Q: What does HSE give for CdCsSe3Y (Cmcm)?
A: The cell volume V (Z = 4) is 777.6 Å³.

Task: estimate the r²SCAN result for LiSr3SbO6 (R-3c).
Answer: conventional cell volume (hexagonal axes) 929.3 Å³ and number of formula units Z 6

Q: What does r²SCAN give for rock-salt CaO (Fm-3m)?
A: The unit cell volume is 111.2 Å³ and the number of atoms in the cell is 8.

Q: What does r²SCAN give for AuCu3Sn4 (P-3m1)?
A: The cell volume V is 156.9 Å³ and the number of formula units Z is 1.

Task: estimate the PET-OMAD-S (machine-learned potential) result for NbRhSb (F-43m).
Answer: volume of the unit cell 230.2 Å³ and number of formula units Z 4

Q: What does r²SCAN give for Na2O4Os (Cmmm)?
A: The volume of the conventional unit cell is 200.9 Å³ and the number of formula units Z is 2.

Task: estimate the r²SCAN result for WNb (R-3m).
Answer: volume of the conventional unit cell (hexagonal axes, Z = 3) 104.1 Å³

Task: estimate the r²SCAN result for MgCd2STe2 (C2) (remark: doubtful).
Answer: cell volume V 334.0 Å³ and number of formula units Z 2

Q: What does r²SCAN give for Cu4ScYZr6 (I4mm)?
A: The volume of the unit cell (24 atoms) is 477.2 Å³.

Q: What does PBE+D3(BJ) give for Ga2AlP2N (P3m1)?
A: The conventional cell volume (Z = 1) is 104.2 Å³.

Q: What does MACE-MPA-0 (machine-learned potential) give for C3CrNb3 (R3m)?
A: The cell volume (hexagonal axes, 21 atoms) is 243.0 Å³.

Q: What does r2SCAN+rVV10 give for CuAu-type As2GaIn?
A: The unit cell volume is 100.9 Å³ and the number of formula units Z is 1.

Task: estimate the HISS+SOC result for Ga3PSb2 (P3m1).
Answer: volume of the conventional unit cell 152.6 Å³ and number of atoms in the cell 6

Task: estimate the PET-OMAD-S (machine-learned potential) result for δ-AlHO2 (Pmn21).
Answer: conventional cell volume (8 atoms) 56.09 Å³

Task: estimate the optPBE-vdW result for Cu2NbTa2W (Cmmm).
Answer: unit cell volume (12 atoms) 192.5 Å³

Task: estimate the PBE+D3 result for AlAs6Ga3In2 (P31m).
Answer: unit cell volume 306.1 Å³ and number of atoms in the cell 12

Q: What does EAM (force field) give for L10 FePt (P4/mmm)?
A: The unit cell volume (2 atoms) is 25.69 Å³.

Task: estimate the r2SCAN+U result for Fe9Mg3O24Ti4 (P1).
Answer: unit cell volume (40 atoms) 410.0 Å³

Task: estimate the r²SCAN result for C2V3Zn (P63/mmc).
Answer: unit-cell volume (12 atoms) 130.8 Å³

Task: estimate the r²SCAN result for CdKNaO2 (C2/m).
Answer: volume of the conventional unit cell 339.8 Å³ and number of formula units Z 4

Task: estimate the PET-OMAD-S (machine-learned potential) result for BaSr2Te3 (P-3m1).
Answer: unit cell volume 227.3 Å³ and number of formula units Z 1

Q: What does GGA-PBEsol give for CdSSe2Zn2 (I-4m2)?
A: The unit cell volume (12 atoms) is 276.8 Å³.

Task: estimate the GGA-PBEsol result for ordered Sc0.25Ga0.25Al0.5N (C2/m).
Answer: unit cell volume 149.3 Å³, number of atoms in the cell 16 and volume per atom 9.334 Å³

Task: estimate the SCAN result for orthorhombic perovskite calcium manganese oxide.
Answer: unit-cell volume (20 atoms) 203.2 Å³ and volume per atom 10.16 Å³

Q: What does GGA-PBEsol give for H2HfSe (R3m)?
A: The unit cell volume (hexagonal axes) is 140.5 Å³ and the number of atoms in the cell is 12.

Q: What does r2SCAN+rVV10 give for 1T-HfSe2 (P-3m1)?
A: The volume of the conventional unit cell (Z = 1) is 75.57 Å³.

Task: estimate the r²SCAN result for Heusler Co2MnGa (Fm-3m).
Answer: volume of the unit cell 183.0 Å³ and number of formula units Z 4

Task: estimate the PBE+D3(BJ) result for W3S4Se2 (Cm).
Answer: unit-cell volume (18 atoms) 327.3 Å³

Task: estimate the r²SCAN result for GaMnPd2 (Fm-3m).
Answer: volume of the conventional unit cell (Z = 4) 235.0 Å³

Q: What does HSE give for lithium magnesium germanate (Pmn21)?
A: The unit-cell volume is 172.2 Å³, the number of atoms in the cell is 16 and the volume per atom is 10.76 Å³.

Q: What does GGA-PBE give for AlCuTa2 (P4/mmm)?
A: The conventional cell volume (Z = 1) is 63.93 Å³.

Q: What does GGA-PBE give for HgS6SnSr4 (P-3m1)?
A: The conventional cell volume (Z = 1) is 316.4 Å³.